DD-RSH-CAM, as a correction to r²SCAN run on Mg5ZnO6 [C2/m], (10-1) surface finished: surface IP (DD-RSH-CAM) = 7.09 eV, surface EA (DD-RSH-CAM) = -0.39 eV